formula	space group	system	measured	functional	calculated bandgap [eV]
NiRh$_{3}$Ag$_{2}$Cu$_{6}$	I4mm	-	-	HSE06	0.00
Ta5Mn	C2/m	-	-	r²SCAN	0.00
EuAg$_{2}$SnS$_{4}$	I222	-	-	HSE06	1.02
LaZnAsSe	R-3m	-	-	HSE06	0.89
GaNb$_{4}$Te$_{6}$Se$_{2}$	Imm2	-	-	HSE06	0.62
NaInP2Se3S3	P1	-	-	mTASK	2.78
TaW$_{3}$Cu$_{2}$	Cmmm	+3% strain along the [010] axis, no transverse cell relaxation	-	MVS	0.00
WMo$_{3}$Se$_{8}$	P-6m2	-	-	HSE06	1.38
Ir3Au	Cmmm	on the lattice of Pt3Au	-	HSE06	0.00
CuZn$_{2}$O$_{3}$	P-4m2	-	-	r²SCAN	0.74
LaFeGeSi	Cmcm	-	-	r²SCAN	0.00
Bi4Se3O4	Amm2	-	-	HSE06	1.24
Nb2N	Pbcn	-	Nb2N (phase not stated): band gap = 0 eV (a metal, no gap)	r²SCAN	0.00
In$_{2}$GeF$_{4}$	I4/mmm	-	-	GW (G0W0@PBEsol)	1.81
CoNiAs	Amm2	-	-	HSE06	0.00
AgMgBeAlTe4	I-4	-	-	DD-RSH-CAM with spin-orbit coupling	2.88
C$_{6}$H$_{8}$As$_{2}$	P2$_{1}$/c	-	-	rVV10	1.02
VHf$_{2}$NbC$_{4}$(010)	C2/m	6.3 Å thin film	-	HSE06	0.00
NaAlHfO$_{4}$	I-4	-	-	PBEsol	4.07
Mg$_{2}$AgAl$_{2}$	C2/m	-	-	r²SCAN	0.00
Y$_{4}$HfNb$_{2}$O$_{12}$	C2/m	-	-	HSE06	2.19
YScPdCu	Amm2	-	-	r²SCAN	0.00
Cd$_{3}$(TeO$_{3}$)$_{2}$Cl$_{2}$	C2/m	-	-	DD-r2SCANH with spin-orbit coupling	5.15
Ti$_{6}$CN$_{2}$	P4$_{2}$/mnm	-	-	HSE06	0.00